Ba4MgSi2N6 (Fddd, No. 70), V_Mg by r2SCAN with HSE06 band edges => zero-phonon line for electron capture in charge state -1 1.36 eV, structural relaxation energy after a defect of charge -1 captures an electron 0.36 eV, mean phonon energy ħω for electron capture at q = -1 57 meV, lower bound on the Huang–Rhys factor S for electron capture in charge state -1 6.3, classical ΔE_b for nonradiative electron capture at charge -1 0.69 eV, E_em (radiative e⁻ capture, initial charge -1) 1.00 eV